Calculated properties

formula	space group	functional	remark	magnetic moment [μB per formula unit]
RhW	No. 123	DFT (r2SCAN)	-	0.00
LiAlSe2 (lithium aluminum selenide)	No. 122	DFT (r2SCAN)	-	0.00
AgAlCoPt	No. 216	DFT (r2SCAN)	doubtful; another spin order may be lower	1.70
CrGaSe2	No. 227	DFT-PBE	-	3.05
Ba6Co3MnO12	No. 5	DFT (r2SCAN)	another spin order may be lower	6.01
Al3Rh4Zn	No. 47	DFT (r2SCAN)	-	0.00
orthorhombic germanium monosulfide	-	optB88-vdW	-	0.00
Ag2Br4Cs3F5H4	No. 111	r2SCAN+rVV10	-	0.00